DFT results

r2SCAN+rVV10 run on C14H18BrNO3 in P-1 finished: calculated least direct gap = 2.64 eV
r2SCAN+rVV10 run on C8H4Cu2IN5 in C2/c finished: calculated least direct gap = 1.53 eV, calculated band gap with spin-orbit coupling = 1.51 eV